Simulation summary

HSE06+SOC gives electron transport in monoclinic LaWBO₆ (P2₁) a maximum power factor per unit relaxation time (PF/τ) at 300 K of 12 ×10¹⁰ W/(m K² s), a maximum power factor per unit relaxation time (PF/τ) at 600 K of 23 ×10¹⁰ W/(m K² s) and a maximum power factor per unit relaxation time (PF/τ) at 900 K of 32 ×10¹⁰ W/(m K² s).

r2SCAN with HSE06 band edges gives a N antisite on the Al site (NAl) in monoclinic Al₇BN₈ (Cm) (4b position, fractional coordinates 0.26, 0.25, 0.51, optimal growth conditions for forming the defect) (remark: further charges may be stable) a formation energy for EF in the middle of the band gap of 8.02 eV.

DFT-r2SCAN gives hexagonal calcium nitride (Ca₃N₂) (P6₃/mmc) a lowest ω_opt(Γ) (< 0 if imaginary) of 86.95 cm⁻¹, an average electronic part of the relative permittivity of 5.282 and a directionally averaged long-wavelength refractive index of 2.298.

DFT-r2SCAN gives Mg4In3Sn2 (P-1) a calculated band gap of 0.00 eV.

r2SCAN+rVV10 gives monoclinic potassium barium lanthanum sulfide (KBa₂LaS₄) (P2/m) a calculated band gap of 1.81 eV.

DFT-r2SCAN gives orthorhombic strontium aluminum oxide (SrAl₂O₄) (Ama2) (remark: has imaginary modes) a phonon ω_min (imaginary modes negative) of -22 cm⁻¹, a frequency of the highest phonon mode of 949 cm⁻¹ and a zone-center wavenumber νLO of the highest longitudinal mode of 949 cm⁻¹.

r2SCAN+rVV10 with HSE06 band edges gives AlSb(110) grown on Sr₂SnS₄(100) a valence-band edge of AlSb above that of Sr₂SnS₄ of 2.06 eV and a conduction-band edge of AlSb above that of Sr₂SnS₄ of 0.03 eV.

DFT-r2SCAN gives Cu at infinite dilution in L21 ScPd₂Ga (remark: it replaces Pd; with a chemical potential of -0.85 eV for the replaced atom) a dissolution energy from the elemental solute of 0.18 eV.

GW (G0W0@r2SCAN) gives Sr3WN4 (Pmn21) a calculated direct band gap of 3.42 eV, a Z factor at the valence band edge of 0.75, a spectral weight of the quasiparticle peak at the CBM of 0.81, a calculated Eg (with SOC) of 3.28 eV and a calculated direct band gap with SOC of 3.41 eV.

r2SCAN+U gives monoclinic cerium indium bromide (Ce₂InBr₈) (C2/m) a Vzz(In) of -7.02 ×10²¹ V/m², an In-site field-gradient asymmetry parameter of 0.54, an absolute value of the nuclear quadrupole coupling constant of indium of 131 MHz and a highest In NQR frequency of 21.3 MHz.

r2SCAN+U+rVV10 predicts that RbMo3Cl7 (C2/c) has a K0 of 13 GPa.

DFT-r2SCAN predicts that monoclinic SrCdB₂O₅ (C2/c) has a one-dimensional rms displacement of Sr atoms at 0 K of 0.041 angstrom, a one-dimensional rms displacement of Cd atoms at 0 K of 0.038 angstrom, a one-dimensional rms displacement of B atoms at 0 K of 0.054 angstrom and a one-dimensional rms displacement of O atoms at 0 K of 0.060 angstrom.

DFT (LDA) predicts that Ba3SrO4 (Cmmm) has a calculated smallest valence-to-conduction band gap at the same k-point of 1.929 eV.

DFT-r2SCAN gives orthorhombic Cu₁₄AgGa intermetallic (Amm2) an E_form of 0.02 eV atom⁻¹.

SG4 predicts that orthorhombic Cu₂CdGeTe₂Se₂ (Fmm2) has an E_form of -0.18 eV atom⁻¹.

rVV10 predicts that substitutional W on the Ca site (WCa) in K2NiF4-type Ca₂SiO₄ (site fraction 1/10) has a calculated maximum gap around the Fermi energy of 2.438 eV and a calculated energy gap between occupied and unoccupied states of 0.000 eV.

HISS gives a neutral interstitial B atom (Bᵢ) in trigonal Zr₃Pt₂PdZn₃ intermetallic (P31m) (supercell of 27 atoms) a N(E) within ~0.4 eV of EF of 0.420 states/eV per atom.

DFT-r2SCAN gives Ba2Zn7F18 (P-1) a static dielectric constant of 9.5.

DFT-r2SCAN gives orthorhombic palladium platinum boride (Pd₃PtB) (Imma) a calculated band gap of 0.00 eV.

r2SCAN+rVV10 predicts that the AlInP₂(112) [zincblende (110)]/CuAlSe₂(110) interface, coincidence cell 2 has a separation work of 1.56 J/m2, a distance between the closest film and substrate atoms of 2.21 angstrom and an interface dipole barrier of -0.18 eV.

HISS gives triclinic Sr₂WCO₆ (P1̄) a lowest ω_opt(Γ) (< 0 if imaginary) of -708.8 cm⁻¹.

r2SCAN+U+rVV10 gives FeC4O4·2H2O (R-3) an rms displacement of O along c at 298 K of 0.147 angstrom and an O RMS displacement ⊥ c at 298 K of 0.157 angstrom.

PBE0 gives the Mg-vacancy pair (MgAl–VAl) in sapphire (Al₂O₃) (remark: Mg_Al–v_Al(+2) can rearrange into a lower defect; the host may rearrange around Mg_Al–v_Al(+2); Mg_Al–v_Al(+1) can rearrange into a lower defect; the host may rearrange around Mg_Al–v_Al(+1); Mg_Al–v_Al can rearrange into a lower defect) an E(+1/+2) - E_VBM of 0.90 eV.

DFT-r2SCAN gives orthorhombic calcium platinum gold oxide (CaPt₂AuO₆) (Cmmm) an ε′(633 nm) of 8.1 and a dielectric loss factor ε″ at 633 nm wavelength of 2.7.

r2SCAN+U gives monoclinic GeVF₅ (C2/c) (remark: the magnetic order is undecided) a largest atom-resolved magnetic moment of 1.52 Bohr magnetons, a saturation magnetization of 0.24 T and an energetic preference for ferromagnetism over the lowest-lying alternative ordering of 0.0 meV per magnetic atom.

DFT-r2SCAN gives tetragonal lutetium copper arsenide (LuCuAs₂) (P4/nmm) a modulus of rigidity (G) of 48.5 GPa, a modulus of elasticity in tension of 125 GPa, a Poisson's ratio of 0.29, a mass density of 9.01 g/cm3, a bulk modulus (K) of 98.4 GPa and a universal elastic anisotropy (AU) of 0.10.

HSE06+SOC predicts that electron transport in orthorhombic K₂SiP₂ (Ibam) has a thermopower at 900 K for a doping level of 1e+18 cm⁻³ of -678 μV K⁻¹, a thermopower at 900 K for a doping level of 1e+19 cm⁻³ of -480 μV K⁻¹, a thermopower at 900 K for a doping level of 1e+20 cm⁻³ of -286 μV K⁻¹ and a thermopower at 900 K for a doping level of 1e+21 cm⁻³ of -129 μV K⁻¹.

When unstrained CrPt3 (Pm-3m) is measured, the ordered moment is 2.22 μB (for Cr, 300 K, ordered alloy). DFT-r2SCAN gives L12-ordered CrPt₃ (ε_biax = +1.5% in the (110) plane) a N(E) within ~0.2 eV of EF of 1.272 states/eV per atom, an average Fermi velocity of 3.069 10⁵ m/s, a spin polarisation in the vicinity of the Fermi level of 49.62 %, a largest atomic spin magnetic moment of 3.221 Bohr magnetons, a strain-induced change in total energy of 7.861 meV per atom and an average in-plane normal stress (+ tensile, − compressive) of 5.681 GPa.

DFT-r2SCAN gives tetragonal MnNi₂Pd₉ intermetallic (P4/mmm) a Mn atomic magnetic moment μ(Mn) of 4.15 Bohr magnetons and a Ni atomic magnetic moment μ(Ni) of 1.08 Bohr magnetons.

DFT-r2SCAN predicts that orthorhombic CaIrGa₄ intermetallic (Cmcm) has an ε2 at 0.5 eV excluding the intraband (Drude) term of 95, an ε2 at 0.75 eV excluding the intraband (Drude) term of 65, an ε2 at 1 eV excluding the intraband (Drude) term of 47, an ε2 at 1.25 eV excluding the intraband (Drude) term of 33, an ε2 at 1.5 eV excluding the intraband (Drude) term of 27 and an ε2 at 2 eV excluding the intraband (Drude) term of 19.

r2SCAN+U predicts that monoclinic Co₃V(PO₄)₄ (Pm) has a C11 of 140 GPa, a C12 of 10.6 GPa, a C13 of 59.5 GPa, a C22 of 146 GPa, a C23 of 8.5 GPa and a C33 of 169 GPa.

HSE06+SOC gives hole transport in monoclinic Ag₃SbSe₂S₂ (C2) a peak τ-scaled power factor σS²/τ at 300 K under the constraint abs(S) ≥ 100 μV K⁻¹ of 5.6 ×10¹⁰ W/(m K² s).